Calculated properties

Calculations on Mn2O3F (Amm2) with r2SCAN+U yield a spacing between the uppermost valence band and the next one of like spin of 0.62 eV.

With r2SCAN+rVV10, we obtain for RuCsH<sub>2</sub>Cl<sub>8</sub> (C2/m, monoclinic) a spacing between the uppermost valence band and the next one of like spin of 0.06 eV.

With r²SCAN, we obtain for Ta<sub>3</sub>PuRb<sub>2</sub>O<sub>12</sub> (R-3m, rhombohedral) a spacing between the uppermost valence band and the next one of like spin of 0.00 eV.

With r²SCAN, we obtain for Cu<sub>2</sub>YCeO<sub>2</sub>Te<sub>2</sub> (P4mm, tetragonal) a spacing between the uppermost valence band and the next one of like spin of 0.49 eV.

Calculations on Na2Mn(NH2)4 (P21/c) with r²SCAN yield a spacing between the uppermost valence band and the next one of like spin of 0.00 eV.

With r²SCAN, we obtain for KNiPaS4 (P-1) a spacing between the uppermost valence band and the next one of like spin of 0.03 eV.

With r2SCAN+rVV10, we obtain for AgRb<sub>2</sub>Br<sub>3</sub>Cl (Amm2, orthorhombic) a spacing between the uppermost valence band and the next one of like spin of 0.86 eV.

Calculations on CrFeTlF<sub>6</sub> (Cc, monoclinic) with r2SCAN+U yield a spacing between the uppermost valence band and the next one of like spin of 0.00 eV and an energy offset to the valence-band maximum of the other spin channel of 1.24 eV.